compound  symmetry  system  theory  result  experimental value
FeC₄PH₁₂Br₄  F-43m, no. 216  -  HSE06  calculated bandgap energy 3.28 eV  -
NiPt₃Si₈  Pm-3m, no. 221  -  r2SCAN  volume per atom 15.3 A^3/atom  -
ScSeI  Pmmn, no. 59  -  r2SCAN+rVV10  hole effective mass along [100] 0.24 m0; mh* (∥ b) 0.66 m0; hole eff. mass (c direction) 1.6 m0  -
BaPb₂MnBr₈  P2/m, no. 10  -  r2SCAN+U+rVV10  EFG Vzz (Ba) 7.13 ×10²¹ V/m²; Ba quadrupolar asymmetry parameter ηQ 0.60; magnitude of CQ(Ba) 40.7 MHz; highest Ba NQR frequency 21.5 MHz; EFG Vzz (Pb) 3.74 ×10²¹ V/m²; Pb quadrupolar asymmetry parameter ηQ 0.78  -
NiSb(0001)/YF₃(101) junction  -  -  r2SCAN+rVV10  shortest interfacial contact distance 1.95 Å; interface dipole 0.85 eV  -
Cr₂As  P4/nmm, no. 129  -  r2SCAN  percent change in lattice parameter a per 1% change in volume 0.38; Δc/c (%) per 1% ΔV/V 0.24  -
palladium(1 1 0)  -  terminated by a half layer of Pd over Pd  r2SCAN  electron work function 4.86 eV  work function = 5.2 eV (single crystal, (110) face, photoemission)
YCr(BO₃)₂  R-3, no. 148  -  r2SCAN+U  rms displacement of Y along c at 298 K 0.064 Å; rms vibrational amplitude of yttrium in a direction perpendicular to c at 298 K 0.074 Å; rms displacement of Cr along c at 298 K 0.062 Å; rms vibrational amplitude of chromium in a direction perpendicular to c at 298 K 0.055 Å; rms displacement of B along c at 298 K 0.075 Å; rms vibrational amplitude of boron in a direction perpendicular to c at 298 K 0.065 Å  -